GeAs<sub>2</sub>Te<sub>4</sub> (R-3m) was studied in r2SCAN+rVV10, where its unit-cell volume (hexagonal axes) equals 577.3 Å³ and its number of atoms in the cell equals 21.

Within r2SCAN+rVV10, AlCu (P4/mmm) is found to have a unit cell volume of 25.79 Å³ and a number of atoms in the cell of 2.